Calculated properties

When CaBi2SnO6 (P-6m2) is calculated with SevenNet-l3i5 (machine-learned potential), the bulk modulus is 110 GPa.
When SrPd2GaAl (P4/nmm) is calculated with DFT-r2SCAN, the bulk modulus is 86 GPa.
We ran DFT-r2SCAN on LaLuMn4Ge4 (P4/mmm) and found that its bulk modulus is 82 GPa.
When TiWSiO4(PO4)2 (P-1) is calculated with r²SCAN+U+rVV10, the bulk modulus is 56 GPa.
When TaRhNiZn (I-4m2) is calculated with PET-OMat-S (machine-learned potential), the bulk modulus is 199 GPa.
When ScMn6Si6 (P6/mmm) is calculated with DFT-r2SCAN, the bulk modulus is 164 GPa.
When LiAlO2 (lithium aluminate) (I-42d) is calculated with DFT-r2SCAN, the bulk modulus is 103 GPa.
We ran r²SCAN+rVV10 on Rb2CdGeTe4 (I-42m) and found that its bulk modulus is 21 GPa.
When Zr2B (C2/m) is calculated with DFT-r2SCAN, the bulk modulus is 127 GPa.
When RbNbO3 (Pm-3m) is calculated with r²SCAN+rVV10, the bulk modulus is 196 GPa.
When Mn2Ga5 (P4/mbm) is calculated with DFT-r2SCAN, the bulk modulus is 83 GPa.
When α-boron (R-3m) (P = 2.5 GPa) is calculated with DFT-PBEsol, the bulk modulus is 228 GPa. In experiments on B (phase not stated) at ambient pressure, the bulk modulus is 187 GPa.
When MnAu6Zn8 (R-3) is calculated with DFT-r2SCAN, the bulk modulus is 108 GPa.
We ran DFT-r2SCAN on CuRhSe2 (R-3m) and found that its bulk modulus is 90 GPa.
When MnGa2TeSe3 (P1) is calculated with r²SCAN+rVV10, the bulk modulus is 39 GPa.
We ran DFT-r2SCAN on Lu5Ir3 (P6_3/mcm) and found that its bulk modulus is 104 GPa.
When NbCr3CN3 (P3m1) is calculated with PET-OMat-S (machine-learned potential), the bulk modulus is 276 GPa.
When Ba2CaSb2 (Pnma) is calculated with r²SCAN+rVV10, the bulk modulus is 27 GPa.
We ran DFT-r2SCAN on Y3Pd4 (R-3) and found that its bulk modulus is 99 GPa.
We ran DFT-r2SCAN on SrScPt2Ga4 (Amm2) and found that its bulk modulus is 90 GPa.
We ran DFT-r2SCAN on Ti3Zn2Ga (Cmmm) and found that its bulk modulus is 118 GPa.
When UFe2P2 (I4/mmm) is calculated with DFT-r2SCAN, the bulk modulus is 138 GPa.
When Ru5Ni (P4/mmm) is calculated with DFT-PBEsol, the bulk modulus is 315 GPa.
We ran DFT-r2SCAN on K2Cu3(SeO3)4 (P-1) and found that its bulk modulus is 28 GPa.